At the DFT-r2SCAN level, Zr2RuPdSb2 (space group I-42d, no. 122) shows a refractive index for light polarized perpendicular to the c axis of 4.066 and a nc of 4.090.

At the r²SCAN+rVV10 with HSE06 band edges level, Fm-3m MgO(100) on top of I-42d CdSnP2(100) shows a valence band offset of MgO with respect to CdSnP2 of -1.01 eV and a conduction band offset of MgO with respect to CdSnP2 of 4.49 eV.

According to r²SCAN+U, a neutral Si vacancy in VSiO(PO4)2 (space group P4/ncc) (Si-rich) has a formation energy of 11.85 eV.

At the DFT-r2SCAN level, HfZrAl2 (space group P4/mmm, no. 123) shows a K0 of 113 GPa.

According to r²SCAN+rVV10, Nb3BrCl7 (space group Cm, no. 8) has a mean atomic volume of 22.9 A^3/atom.

At the DFT-HSE06 level, CsCaCO3F (space group P-6m2, no. 187) shows a calculated band gap Eg of 6.17 eV.

At the HSE06, corrected for spin-orbit coupling level, DyNiSb (space group F-43m) shows a heat of formation of -1.08 eV per atom.

At the DFT-PBEsol level, ScTiN2 (space group R-3m, no. 166) shows a θD^el of 945.4 K.

At the DFT-r2SCAN level, PdTe2 (space group P-3m1, no. 164) shows a temperature coefficient of resistivity at 300 K of 0.34 % per K, a specific electrical resistance at 77 K of 4.8 micro-ohm cm, a 8 nm wire resistivity at 300 K along the best of three axes of 40 micro-ohm cm, a current-weighted electron mean free path at 300 K of 6.9 nm, a τ_Drude (300 K) of 7.3 fs and a κel at 300 K from the Wiedemann–Franz relation of 31 W/m·K.

According to CAM-B3LYP, GaAlSb2 (space group R3m, no. 160) ((0001) in-plane biaxial strain of +2.4%, no out-of-plane cell relaxation) has a calculated band gap Eg of 2.65 eV.

According to DFT-r2SCAN, Gd4Al4O11 (space group Pm, no. 6) has a mean atomic volume of 10.8 A^3/atom.

At the r²SCAN+rVV10 level, InSe3 (space group P1, no. 1) shows a mean atomic volume of 28.7 A^3/atom.